Cl1 Se1 Y1 in Pmmn, No. 59 by rev-vdW-DF2 -> unit cell volume (6 atoms) 170.7 Å³, volume per atom 28.45 Å³